Simulation summary

crystal & symmetry & method & C13 [GPa] & C33 [GPa] & C44 [GPa] & Hill-averaged Poisson ratio \\
\hline
AsClTe & P3m1 & rev-vdW-DF2 & 17.84 & 36.93 & 16.05 & 0.248 \\